Computed values

When Mg8TeO32S7 [Cmm2] is calculated with DFT-PBEsol, the K0 is 66 GPa.
When Ru3V2Zr [P4/mmm] is calculated with DFT-PBEsol, the K0 is 231 GPa.
We ran PET-OMAD-S (machine-learned potential) on Ba2TlKBr6 [R3] and found that its K0 is 15 GPa.
When Zn5MgS5Se [P3m1] is calculated with DFT-PBEsol, the K0 is 72 GPa.
We ran r²SCAN+rVV10 on HgAg2GeTe3Se [Cm] and found that its K0 is 38 GPa.
When BiCuCa [Pnma] is calculated with PET-OMat-S (machine-learned potential), the K0 is 48 GPa.
We ran DFT (r2SCAN) on MoIr2Al [P4/mmm] and found that its K0 is 291 GPa.
When NiWTi2 [P4/mmm] is calculated with DFT (r2SCAN), the K0 is 181 GPa.
When PdNiO [P4/mmm] is calculated with DFT (r2SCAN), the K0 is 168 GPa.
When InZr3 [P6_3/mmc] is calculated with DFT (r2SCAN), the K0 is 101 GPa.
We ran DFT-PBEsol on ordered Ta2Ge0.5Si0.5 [I422] and found that its K0 is 222 GPa.
When Rh3Mg3Sb [R-3m] is calculated with DFT (r2SCAN), the K0 is 120 GPa.
When Sc2SbTe [R-3m] is calculated with r²SCAN+rVV10, the K0 is 70 GPa.
When TiZnN2 [I-42d] is calculated with PET-OMat-S (machine-learned potential), the K0 is 152 GPa.
When K6Na2MnW6O24·12H2O [R-3m] is calculated with r²SCAN+U, the K0 is 37 GPa.
When AuAgSr2As2 [P-6m2] is calculated with r²SCAN+rVV10, the K0 is 62 GPa.
We ran DFT (r2SCAN) on Ag2CaGe2 [I4/mmm] and found that its K0 is 74 GPa.
We ran DFT (r2SCAN) on CaLa2NbO6 [R-3] and found that its K0 is 117 GPa.
We ran r²SCAN+U on NiFe3V2P6O24 [P1] and found that its K0 is 155 GPa.
We ran DFT (r2SCAN) on Au4Ag4Pd [I4/mmm] and found that its K0 is 132 GPa.
We ran DFT (r2SCAN) on Co2YSiC [Cmcm] and found that its K0 is 180 GPa.
When Hg4Rb3F12 [Im-3] is calculated with DFT (r2SCAN), the K0 is 58 GPa.
We ran DFT (r2SCAN) on La3CS2 [Fddd] and found that its K0 is 87 GPa.
We ran DFT (r2SCAN) on MoTi2B2 [P4/mbm] and found that its K0 is 228 GPa.